formula & symmetry & functional & result \\
\hline
D022 Al3V & - & r2SCAN & volume of the unit cell (Z = 2) 115.3 Å³; volume per atom 14.41 Å³ \\
tetragonal Al3CuRh & I4mm, #107 & PBEsol & volume of the unit cell (Z = 2) 137.7 Å³ \\
orthorhombic ScCu3O6 & Cmmm, #65 & r2SCAN+U & volume of the unit cell 203.4 Å³; number of formula units Z 2 \\
3R-MoS2 & R3m & LDA & volume of the unit cell (hexagonal axes) 151.5 Å³; number of atoms in the cell 9 \\
Hf2CdN & Cmcm & HSE06 & volume of the unit cell 263.6 Å³; number of formula units Z 4; volume per atom 16.47 Å³ \\
trigonal B2Al4P5As & P3m1, #156 & optB86b-vdW & volume of the unit cell 217.1 Å³; number of atoms in the cell 12 \\
MoPb2 & P6222 & EAM (force field) & volume of the unit cell (9 atoms) 229.2 Å³; volume per atom 25.47 Å³ \\
Sr2SnI6 & C2/m & LDA & volume of the unit cell (18 atoms) 724.7 Å³ \\